First-principles data

| Crystal | Symmetry | Method | Remark | Result |
|---|---|---|---|---|
| BaCaHf2O6 | I-42m | DFT-r2SCAN | - | total spin moment 0.00 μB per formula unit |
| VNi₆Si | P4/mmm | DFT-r2SCAN | - | total magnetic moment per formula unit 0.42 μB |
| Cs₂PaF₆ | Cmcm | r²SCAN+rVV10 | - | total magnetic moment 0.00 μB per formula unit |
| L10 CuAu | P4/mmm | DFT-r2SCAN | - | magnetic moment 0.00 μB/formula unit |
| KNaRhCl₆ | P312 | r²SCAN+rVV10 | - | net moment 0.00 μB/formula unit |
| La2Bi3Ga3O12 | P63 | DFT-HSE06 | - | total spin moment 0.00 μB/formula unit |
| Fe₂Ni | P3̄m1 | WC | - | magnetic moment 5.82 μB/formula unit |
| AlGe₂Bi | I4̄2d | r²SCAN+rVV10 | - | magnetic moment per formula unit 0.00 μB |
| Sr₂Sc₂O₅ | Ima2 | DFT-r2SCAN | - | net moment per formula unit 0.00 μB |
| Fe₄Mo₃O₁₅ | R3 | r²SCAN+U | the magnetic order is undecided | net moment per formula unit 0.00 μB |
| BaU₂Te₆ | Amm2 | DFT-PBE | - | M_tot per f.u. 4.5 Bohr magnetons |
| ZrFe₄Pd | F4̄3m | DFT-HSE06 | - | magnetic moment 10.34 μB per formula unit |
| Hf2VTe6 | C2/m | DFT (LDA) | other calculations of this phase find no net moment | net magnetic moment 1.54 μB/formula unit |
| B20 CoGe | P213 | DFT-PBEsol | - | total spin moment 0.00 μB per formula unit |
| KMgAl₂P₃ | P4₂/mmc | DFT-r2SCAN | - | total spin moment 0.00 μB/formula unit |
| K6Ni5Mn6O23 | P1 | r²SCAN+U | the magnetic order is undecided | total spin moment per formula unit 10.0 μB |
| K₂SbOF₅ | Cm | r²SCAN+rVV10 | - | total spin moment per formula unit 0.00 μB |
| MgRh4Ir4 | P-3m1 | DFT-r2SCAN | - | magnetic moment 0.00 μB per formula unit |
| α-chromium(III) oxide | - | r²SCAN+U | - | total magnetic moment 0.00 μB per formula unit |
| LiCo6N4 | P-6m2 | WC | another spin order may be lower | magnetic moment per formula unit 2.78 μB |
| Ir₂HfIn | I4/mmm | DFT-r2SCAN | - | net moment 0.00 μB/formula unit |
| trimanganese silicide (Mn₃Si) | Pm3̄n | DFT-PBEsol | other calculations of this phase find no net moment | net magnetic moment 1.57 μB/formula unit |
| Cs2Cr3SnO12 | R32 | DFT-r2SCAN | - | magnetic moment 0.00 μB per formula unit |
| CrMoRu6Al4 | Amm2 | r²SCAN+rVV10 | another spin order may be lower | net magnetic moment 1.94 μB/formula unit |